[r2SCAN+rVV10, averaged at 300 K] InGaS₃ (indium gallium sulfide) in P6₁: mean hole effective mass m_h* = 2.98 m_0